hybrid DFT (HSE06) predicts that Cd2Mg4S3Se3 (P3m1) has a ΔE$_f$ of -1.23 eV atom⁻¹.

OFR2 predicts that PdTl$_2$F$_5$ (P4/mmm) (remark: doubtful: it includes the strain energy of another functional's geometry) has a ΔE$_f$ of -1.59 eV atom⁻¹.

hybrid DFT (HSE06) predicts that Hf$_2$Co$_6$C (Fm$\bar{3}$m) (remark: doubtful: it includes the strain energy of another functional's geometry) has a ΔE$_f$ of -0.08 eV atom⁻¹.

r²SCAN+rVV10 gives Ba3GaSb3 (Pnma) a ΔE$_f$ of -1.12 eV atom⁻¹.